| formula | space group | method | refractive index n | Δn |
|---|---|---|---|---|
| Na₂MgMnF₆ | No. 33 | HSE06, on the structure from r2SCAN+U, of the electrons alone, at long wavelengths | 1.409 | 0.004 |
| Na₂NiTiO₄ | No. 13 | HSE06, on the structure from r2SCAN+U, of the electrons alone, at long wavelengths | 1.961 | 0.338 |